Calculated properties

At the r²SCAN+U+rVV10 level, Pb5Zr5O14 (P1, No. 1) shows a volume of the conventional unit cell of 363.6 Å³, a number of formula units Z of 1 and a volume per atom of 15.15 Å³. According to DFT (LDA), Sc2HfAu2 (P-3m1, No. 164) has a cell volume V (5 atoms) of 104.1 Å³. According to DFT-PBEsol, SnGeSiO6 (P312, No. 149) has a unit cell volume (9 atoms) of 87.08 Å³. According to DFT-r2SCAN, Ba15CdPt8O24 (Pm, No. 6) has a unit cell volume (Z = 1) of 837.1 Å³. At the DFT-PBEsol level, hexagonal VB2 shows a unit cell volume of 22.99 Å³ and a number of formula units Z of 1. At the DFT-PBE level, ZnPtF6 (R-3, No. 148) shows a unit-cell volume (hexagonal axes) of 318.1 Å³ and a number of formula units Z of 3. According to PET-OMat-S (machine-learned potential), Ta2N2SeS (P4mm, No. 99) has a conventional cell volume of 81.28 Å³ and a number of formula units Z of 1. At the DFT-r2SCAN level, Pt2Cu3Al5 (P4/mmm, No. 123) shows a cell volume V (Z = 1) of 136.1 Å³ and a volume per atom of 13.61 Å³. At the DFT-r2SCAN level, LaPd3Au2 (P6/mmm, No. 191) shows a unit cell volume of 116.8 Å³ and a number of formula units Z of 1. At the r²SCAN+rVV10 level, Ba8Ag7SnTe8F8 (F222, No. 22) shows a unit cell volume (Z = 4) of 3237 Å³ and a volume per atom of 25.29 Å³. According to r²SCAN+D3, K3NaSn3Se8 (P4/nbm) has a volume of the unit cell of 899.1 Å³ and a number of atoms in the cell of 30. According to HSE06+D3, W3O7(PO4)F (P1, No. 1) has a conventional cell volume of 436.5 Å³ and a number of formula units Z of 2.